Simulation summary

formula & symmetry & case & lab value & functional & Sommerfeld coefficient [mJ/(mol K²)] \\
\hline
orthorhombic TiNi$_{2}$SiGe & Fmm2 & - & - & PBEsol+DMFT & 9.800 \\
IrCo & - & (010) film, about 8 Å thick ({0001} on the underlying hexagonal axes), with Pt for the outermost Co & - & PBEsol+DMFT & 11.880 \\
WC-type ruthenium monoboride (RuB) & - & +1.2% biaxial strain parallel to (11$\bar{2}$0) & - & PBEsol+DMFT & 1.396 \\
rutile vanadium(IV) oxide(101) surface (VO2) & - & 4.8-Å-thick slab & - & PBEsol+DMFT & 12.210 \\
ZrNi2In5 & I4/mmm & +0.5% biaxial strain in the (001) plane & - & PBEsol+DMFT & 8.248 \\
orthorhombic V$_{3}$CrAl$_{5}$ & Imm2 & - & - & PBEsol+DMFT & 32.841 \\
tetragonal TaMoSi$_{2}$P$_{2}$ & P4mm & - & - & PBEsol+DMFT & 5.412 \\
A15 V$_{3}$Au & Pm$\bar{3}$n & - & - & PBEsol+DMFT & 37.968 \\
trigonal NbSnS$_{2}$Se$_{2}$ & P$\bar{3}$m1 & - & - & PBEsol+DMFT & 6.828 \\
Ni3IrCo4 & C222 & - & - & PBEsol+DMFT & 144.16 \\
hexagonal WCoGe(10$\bar{1}$0) surface & P$\bar{6}$2m & 5.2-Å-thick slab & - & PBEsol+DMFT & 20.979 \\
monoclinic TiTa$_{2}$Te$_{4}$(110) surface & C2/m & 6.9-Å-thick slab & - & PBEsol+DMFT & 32.900 \\
orthorhombic LaYCo$_{2}$(010) surface & Amm2 & 4.0-Å-thick slab & - & PBEsol+DMFT & 59.60 \\
Ta3Co2 & I4/mmm & - & - & PBEsol+DMFT & 17.800 \\
tetragonal HfNi$_{2}$Al$_{5}$ & I4/mmm & - & - & PBEsol+DMFT & 5.808 \\
rhombohedral HfZr$_{2}$Fe$_{9}$ & R$\bar{3}$m & - & - & PBEsol+DMFT & 207.4 \\
NbPtSi & Pnma & - & - & PBEsol+DMFT & 4.320 \\
monoclinic CoNi$_{4}$Cu$_{3}$ & P2/m & - & - & PBEsol+DMFT & 102.72 \\
monoclinic CuGeS$_{3}$ & P2$_{1}$/m & - & - & PBEsol+DMFT & 3.175 \\
cubic WFeCoSi & F$\bar{4}$3m & at the lattice parameters of NbFeCoSi & - & PBEsol+DMFT & 49.92 \\
monoclinic Hf$_{4}$FeCuP$_{2}$ & Pm & +1% [001] uniaxial strain & - & PBEsol+DMFT & 13.672 \\
tetragonal iron hemiboride (Fe2B) & I4/mcm & +1.2% biaxial strain parallel to (001) & unstrained Fe2B (I4/mcm): Sommerfeld coefficient = 10.641 mJ/(mol K²) & PBEsol+DMFT & 41.49 \\
cubic WCr$_{4}$Al & F$\bar{4}$3m & - & - & PBEsol+DMFT & 10.116 \\
tetragonal Ti$_{4}$FeZn(110) surface & P4/mmm & 6.2-Å-thick slab & - & PBEsol+DMFT & 28.824 \\